First-principles data

Formula	Space group	Case	Method	Computed band gap [eV]
tetragonal intermetallic Sr₂IrPt₃In₄	P-4m2, No. 115	-	LDA	0.00
trigonal sodium thallium calcium chloride NaTlCaCl₆	P-31c, No. 163	-	r2SCAN+rVV10	2.80
Ba2GeTe2S2	P21/m	-	HSE06	1.61
cubic bismuth yttrium fluoride BiYF₆	Fm-3m, No. 225	-	PBEsol	5.43
tetragonal intermetallic YV₂Sn₂	I4/mmm, No. 139	using the YV₂Ge₂ cell parameters	OFR2	0.00
tetragonal intermetallic Mg₄CuGa	I422, No. 97	-3% (100) biaxial strain	HSE03	0.00
cubic gold silicide Au₂Si	Fm-3m, No. 225	-	r²SCAN	0.00
orthorhombic scandium cobalt germanide Sc₃Co₂Ge₃	Cmcm, No. 63	-	PBEsol	0.00